B2 rhodium aluminide (space group #221) was studied in r²SCAN-L, where its density of states within about 0.4 eV of the Fermi level equals 0.337 states/eV per atom.

Within GGA-PBEsol, NiVAs (space group #62) is found to have a density of states within about 0.4 eV of the Fermi level of 0.891 states/eV per atom.

Within EV93, Mg substituting for Ag (12-fold site) in LaAg8Zn4 (space group I4/mmm) (6.25% Mg) is found to have a density of states within about 0.4 eV of the Fermi level of 0.407 states/eV per atom.

Within r²SCAN+rVV10, In₆NiCoPd₄ (space group #139) is found to have a density of states within about 0.4 eV of the Fermi level of 0.331 states/eV per atom, a spin polarisation near the Fermi level of -12.96 % and a largest spin moment on one atom of 1.575 μB.